Calculated properties

According to r2SCAN+rVV10, SrCuSb [P63/mmc] has an average Sr Bader charge of 1.42 e, an average Cu Bader charge of -0.27 e and an average Sb Bader charge of -1.15 e.
According to r²SCAN, Au$_2$In [Cmc2$_1$] has an average Au Bader charge of -0.43 e and an average In Bader charge of 0.87 e.